Computed values

| Crystal | Symmetry | Case | Method | Remark | Result |
|---|---|---|---|---|---|
| tetragonal perovskite SrHfO$_3$ | - | - | r2SCAN | - | distance between the nearest hafnium and oxygen atoms 2.07 Å; distance between the nearest strontium and oxygen atoms 2.61 Å |
| Mg$_5$CdO$_6$ | C2/m | CB electrons | r2SCAN + SOC | - | maximum power factor divided by relaxation time at 300 K 2.4 ×10¹⁰ W/(m K² s); maximum power factor divided by relaxation time at 600 K 6.7 ×10¹⁰ W/(m K² s); maximum power factor divided by relaxation time at 900 K 12 ×10¹⁰ W/(m K² s) |
| Na$_8$CmSi$_6$O$_{18}$ | R$\bar{3}$m | - | r2SCAN | - | energy above the ground-state hull 27 meV atom⁻¹; cohesive energy 5.45 eV per atom; calculated density 3.50 g cm⁻³; total magnetic moment 6 μB per formula unit; formation enthalpy with spin-orbit coupling -2.680 eV per atom |
| Ti$_3$MoCo$_2$Cu$_2$ | P4mm | point defect v$_{Mo}^{0}$, 32-atom simulation cell | PBEsol | - | displacement d$_{max}$ of the most displaced host atom 0.119 Å |
| YBiO$_3$ | R$\bar{3}$ | - | r2SCAN | - | electron effective mass m* 0.74 m0 |
| Mg$_3$RuPd$_2$Sn$_3$ | P$\bar{6}$2m | - | r2SCAN | - | unscreened Drude plasma frequency ħω_p 3.97 eV; lowest bare plasma energy over all polarisations 3.12 eV; lowest plasmon excitation energy 15.22 eV; −ε′/ε″ (633 nm) 0.14; solar absorptance at zero transmittance 42 %; luminous transmittance of a 10 nm thick film 30 % |
| Sr$_4$ZnO$_5$ | I4/mmm | - | rigid-ion Morse (force field) | - | wavenumber of the lowest-lying optical phonon at the Brillouin zone centre (negative if imaginary) -220.1 cm^-1 |
| BaIrIn2 | Cmcm | - | HSEsol+SOC | - | mean density of states in a window of roughly ±0.2 eV centred on E$_F$ 0.444 states/eV per atom |
| MgBeS2 | I-42d | - | HSE06 | - | calculated VBM–CBM gap 4.15 eV |
| ordered SnSe$_{1.5}$Te$_{0.5}$ | Pmn2$_1$ | 2D sheet, 2L | rVV10 | doubtful | WF 5.33 eV |
| Sr$_2$HgBi$_2$ | Cmc2$_1$ | - | r2SCAN+rVV10 | - | DOS at E$_F$ with SOC 0.03 per eV per atom |
| Ir(111) deposited on BaF$_2$(110) (fluorite type) | - | - | r2SCAN+rVV10 | this method failed a lab check: a work of adhesion's change between two substrates | ideal work of separation (W$_{sep}$) 0.520 J/m^2; adhesion work (no more than twice the surface energy of the metal) 0.522 J/m^2; Young contact angle θ$_Y$ 145 deg |
| ScAgTe$_2$ | R3m | - | LDA (VWN) | doubtful: the gap is so narrow that the bands may be crossed or inverted | calculated smallest direct gap 0.836 eV |
| MnCo$_4$Ga$_3$ | R$\bar{3}$m | - | r2SCAN | - | compression modulus 168 GPa |
| CH$_{10}$AlFN$_2$O$_6$P$_2$ | Cmcm | - | r2SCAN+rVV10 | - | specific heat c$_v$ at 298 K 1.03 J/g·K |
| CdGeAsP | I2$_1$2$_1$2$_1$ | (110) surface plane, top layer As, then CdGe, from the bulk band edges | HSE06 | - | valence band maximum below the vacuum level 5.32 eV |